Computed values

1. monoclinic KTlS (space group P2$_1$/m): PET-OMat-S+D3(BJ) (machine-learned potential) K$_0$ 19 GPa
2. tetragonal Tl$_2$BeSnTe$_4$ (space group I-42m): r2SCAN+rVV10 K$_0$ 29 GPa
3. monoclinic MnFe$_4$SiB$_2$ (space group C2/m): DFT-r2SCAN K$_0$ 196 GPa
4. orthorhombic SnCoZnO4 (space group Imma): r2SCAN+U K$_0$ 163 GPa
5. orthorhombic NaSn$_2$Se$_3$ (space group Immm): r2SCAN+rVV10 K$_0$ 50 GPa
6. rhombohedral LuScC$_3$N$_6$ (space group R3): PET-OMAD-S (machine-learned potential) K$_0$ 85 GPa
7. orthorhombic BaAl$_2$S$_4$ (barium aluminum sulfide) (space group Cccm): r2SCAN+rVV10 K$_0$ 39 GPa
8. orthorhombic TaMo$_2$B$_4$ (space group Immm): DFT-r2SCAN K$_0$ 322 GPa